[r²SCAN+rVV10] Ba4 Pd1 in P2/m, #10: second-order elastic constant C44 = 9.6 GPa, second-order elastic constant C55 = 2.0 GPa, second-order elastic constant C66 = 8.6 GPa, second-order elastic constant C15 = 0.2 GPa, second-order elastic constant C25 = -0.1 GPa, second-order elastic constant C35 = -3.2 GPa
[r²SCAN+rVV10] C10H16N2O8 in P-1: second-order elastic constant C45 = -0.6 GPa, second-order elastic constant C46 = 0.5 GPa, second-order elastic constant C56 = 0.7 GPa
[r²SCAN] Fe1 Te2 Ti6 in P-62m, #189: second-order elastic constant C11 = 208 GPa, second-order elastic constant C12 = 102 GPa, second-order elastic constant C13 = 72.5 GPa, second-order elastic constant C33 = 171 GPa, second-order elastic constant C44 = 76.7 GPa
[r²SCAN] Ag2 Pd5 Pt2 in P-1, #2: second-order elastic constant C24 = 0.3 GPa, second-order elastic constant C25 = -19.8 GPa, second-order elastic constant C26 = 0.7 GPa, second-order elastic constant C34 = -0.9 GPa, second-order elastic constant C35 = -2.5 GPa, second-order elastic constant C36 = 1.8 GPa
[r²SCAN] Ca2Rh3P3 in Immm: second-order elastic constant C11 = 236 GPa, second-order elastic constant C12 = 83.7 GPa, second-order elastic constant C13 = 118 GPa, second-order elastic constant C22 = 181 GPa, second-order elastic constant C23 = 70.0 GPa, second-order elastic constant C33 = 240 GPa
[r²SCAN+rVV10] Bi8Se3 in R-3m: second-order elastic constant C11 = 82.9 GPa, second-order elastic constant C12 = 27.9 GPa, second-order elastic constant C13 = 26.4 GPa, second-order elastic constant C33 = 36.2 GPa, second-order elastic constant C44 = 22.8 GPa, second-order elastic constant C14 = -12.5 GPa
[r²SCAN+U] Ca3 Co1 O6 Sc1 in R-3c, #167: second-order elastic constant C11 = 239 GPa, second-order elastic constant C12 = 88.7 GPa, second-order elastic constant C13 = 70.0 GPa, second-order elastic constant C33 = 353 GPa, second-order elastic constant C44 = 84.6 GPa, second-order elastic constant C14 = 15.1 GPa
[r²SCAN+rVV10] C12H14BiBr5N2 in P21/c, #14: second-order elastic constant C44 = 2.5 GPa, second-order elastic constant C55 = 9.4 GPa, second-order elastic constant C66 = 2.6 GPa, second-order elastic constant C15 = -4.2 GPa, second-order elastic constant C25 = -4.7 GPa, second-order elastic constant C35 = 0.7 GPa
[r²SCAN] Co2 Mn1 Se4 in Fd-3m, #227: second-order elastic constant C11 = 128 GPa, second-order elastic constant C12 = 65.4 GPa, second-order elastic constant C44 = 46.0 GPa
[r²SCAN] La4 N1 Pd2 in C2/m, #12: second-order elastic constant C44 = 27.9 GPa, second-order elastic constant C55 = 22.3 GPa, second-order elastic constant C66 = 18.2 GPa, second-order elastic constant C15 = -3.7 GPa, second-order elastic constant C25 = -2.2 GPa, second-order elastic constant C35 = 4.4 GPa
[r²SCAN] Li1 N4 Sr2 Tc1 in P21/m, #11: second-order elastic constant C11 = 183 GPa, second-order elastic constant C12 = 42.3 GPa, second-order elastic constant C13 = 57.4 GPa, second-order elastic constant C22 = 162 GPa, second-order elastic constant C23 = 36.9 GPa, second-order elastic constant C33 = 129 GPa
[r²SCAN] Mo5 Nb4 in P-3m1, #164: second-order elastic constant C11 = 346 GPa, second-order elastic constant C12 = 162 GPa, second-order elastic constant C13 = 183 GPa, second-order elastic constant C33 = 322 GPa, second-order elastic constant C44 = 118 GPa, second-order elastic constant C14 = 32.0 GPa